Computed values

## rhombohedral Ni₂₉Ir₂O₃₂ (nickel iridium oxide) in No. 166, (01-18) face, on: cation
r2SCAN+U results
ΔE_ads(H₂O) at a metal/metalloid cation site: -1.07 eV
ΔE_ads(NH₃) at a metal/metalloid cation site: -1.66 eV
adsorption energy difference (H₂O minus NH₃) at a metal or metalloid cation site: 0.59 eV